First-principles data

Task: estimate the r²SCAN result for the (010) surface of LaIrIn4 (Cmcm) (ending in half a plane of In over In).
Answer: direction-averaged surface stress (tensile positive) 0.4 N/m

Task: estimate the r²SCAN+rVV10 result for an ultrathin sheet of monoclinic SnGeIn<sub>4</sub>Te<sub>8</sub> (C2/m) (1 ML).
Answer: average nearest-neighbour interatomic distance 2.914 Å, z<sub>max</sub> − z<sub>min</sub> of the atomic positions 10.51 Å, length of lattice vector a 4.275 Å and b 7.362 Å

Q: What does r²SCAN+rVV10 give for a Ta(110) [Im-3m]/FeBO<sub>3</sub>(10-11) [R-3c] stack (remark: this method failed a lab check: work of separation)?
A: The work of separation W<sub>sep</sub> is 2.88 J/m^2.

Q: What does r²SCAN shifted to the HSE06 gap + SOC give for CsAtCl6 (R-3m)?
A: The zero-frequency electronic refractive index is 2.20, the electronic part of the relative permittivity (ε<sub>el</sub>) is 4.84, the index of refraction at 589 nm is 2.77, the birefringence Δn at long wavelengths is 0.095, the 589 nm birefringence is 0.159 and the optical absorption edge at 1 μm⁻¹ (direct transitions only) is 2.09 eV.

Task: estimate the r²SCAN result for V<sub>Si</sub><sup>0</sup> in FeSi-type manganese silicide (silicon chemical potential at its upper limit).
Answer: formation energy before geometry optimization 2.22 eV and change in net magnetisation 3.6 μB

Task: estimate the r²SCAN+U (on a learned potential's structures, which DFT didn't relax again where its forces were small, with any size correction from that potential's own relaxations) result for schafarzikite-type CoSb<sub>2</sub>O<sub>4</sub> (remark: here with no correction for the supercell's size).
Answer: 3D O vacancy migration barrier 1.45 eV

Q: What does r²SCAN give for the (001) surface of orthorhombic Mg<sub>3</sub>Ti<sub>2</sub>H (Cmcm)?
A: The γ<sub>surf</sub> is 0.73 J/m^2.

Q: What does r²SCAN give for monoclinic Zr<sub>2</sub>NiRh (P2<sub>1</sub>/m) (remark: metallic, and in good metals electrons carry most of the heat)?
A: The B/G is 4.14, the longitudinal sound velocity is 5.01 km/s, the sound velocity v<sub>T</sub> (shear mode) is 2.14 km/s, the mean sound velocity v<sub>m</sub> is 2.42 km/s, the T<sub>D</sub> is 278 K and the minimum lattice thermal conductivity is 0.77 W/(m·K).

Q: What does r²SCAN, against HSE06's band edges give for Co<sub>Si</sub> in tetragonal MgCdSi<sub>2</sub>P<sub>4</sub> (I-4)?
A: The donor ionization energy is 1.37 eV, the acceptor transition level relative to the valence band maximum is 1.09 eV, the depth of the defect's deepest level from the nearer band edge is 1.03 eV, the defect luminescence band maximum is 0.87 eV and the classical capture barrier is 0.88 eV.

Q: What does r²SCAN give for tetragonal Ir<sub>2</sub>MoSi (P4/mmm)?
A: The Ir 5d partial density of states at the Fermi level per eV per Ir atom is 0.17, the Mo 4d partial density of states at the Fermi level per eV per Mo atom is 0.45 and the Si 3p partial density of states at the Fermi level per eV per Si atom is 0.050.

Q: What does r²SCAN give for tetragonal Mn<sub>2</sub>CoZn (P4mm)?
A: The average interband dielectric loss factor ε″ over the 800–2500 nm band is 21.

Q: What does HSE give for rhombohedral TlCd<sub>2</sub>SbO<sub>6</sub> (R3)?
A: The computed direct band gap is 1.54 eV, the bandgap calculated with spin–orbit coupling (SOC) is 1.47 eV and the computed direct band gap with SOC is 1.53 eV.

Task: estimate the r²SCAN result for tetragonal La<sub>2</sub>Pt<sub>4</sub>InSi<sub>3</sub> (P-4m2).
Answer: lightness in the CIE L*a*b* color space 73, redness (a*) 2, CIELAB b* 0.00 and C*<sub>ab</sub> 2

Q: What does PBEsol+DMFT give for tetragonal vanadium diarsenide (I4/mmm)?
A: The maximum PM-phase persistent d-shell moment is 0.339 μB, the max. instantaneous d moment is 1.932 μB and the quasiparticle mass renormalization is 1.295.

Q: What does r²SCAN+rVV10 give for monoclinic SrGeSe<sub>3</sub> (P2<sub>1</sub>/c)?
A: The computed direct band gap is 1.18 eV.

Task: estimate the r²SCAN result for orthorhombic La<sub>2</sub>Pd (Pnma).
Answer: computed bandgap energy 0.00 eV

Q: What does r²SCAN give for hexagonal ScMoGe (P-62m)?
A: The ΔH<sub>f</sub> is -0.44 eV/atom.

Task: estimate the HSE result for hexagonal HfRhPt (P6<sub>3</sub>/mmc).
Answer: compression modulus 220 GPa

Task: estimate the r²SCAN result for tetragonal Sc<sub>4</sub>Pb<sub>2</sub>C (I4/mmm).
Answer: computed bandgap energy 0.00 eV

Task: estimate the r²SCAN result for SrScPuO6 (P-31c).
Answer: electron band mass 21.00 mₑ

Q: What does HSE give for rhombohedral K<sub>4</sub>MnF<sub>6</sub> (R-3c)?
A: The largest magnitude of the magnetisation integrated over one Mn-centred atomic sphere is 4.27 μB.

Task: estimate the r²SCAN result for ScCo4Si2 (P42/mnm).
Answer: energy width ΔE of the hyperbolic window 0.00 eV and average interband dielectric loss factor ε″ over the 800–2500 nm band 43

Task: estimate the r²SCAN result for orthorhombic PtCu<sub>2</sub>AuZn<sub>4</sub> (Pmm2).
Answer: average Bader charge of Pt -1.04 e, average Bader charge of Cu 0.10 e, average Bader charge of Au -0.84 e and average Bader charge of Zn 0.42 e

Task: estimate the r²SCAN result for orthorhombic Ca<sub>3</sub>Ni<sub>3</sub>In (Cmcm).
Answer: number of 3d electrons per nickel atom in filled states 9.0, occupied Ni 3d band centre relative to E<sub>F</sub> -1.59 eV, number of 5s electrons per indium atom in filled states 1.5, occupied In 5s band centre relative to E<sub>F</sub> -5.95 eV, number of 5p electrons per indium atom in filled states 2.9 and occupied In 5p band centre relative to E<sub>F</sub> -2.43 eV